First-principles data

We ran DFT-r2SCAN on YbVO4 [I41/a, tetragonal] and found that its mass per unit volume is 7.00 g/cm3, its energy above the convex hull of competing phases is -172 meV per atom and its cohesive energy (E_coh) is 6.07 eV atom⁻¹.

We ran DFT-PBEsol on Fe3Ru [Imm2, orthorhombic] (remark: doubtful) and found that its mixing energy relative to Ru and Fe in the P63/mmc structure is 59.06 meV per atom.